| Formula | Space group | Functional | Result |
|---|---|---|---|
| gamma-CuBr | F-43m | hybrid DFT (HSE06) | unit cell volume 188.2 Å³; number of formula units Z 4; volume per atom 23.53 Å³ |
| Hg3AsS4Br | P63mc | DFT-PBEsol | unit cell volume 446.0 Å³; number of atoms in the cell 18 |
| Y2AgAuTe | P-6m2 | WC | unit cell volume (5 atoms) 128.3 Å³ |
| LaY2B6 | R-3m | DFT (r2SCAN) | unit cell volume (hexagonal axes) 348.8 Å³; number of atoms in the cell 27 |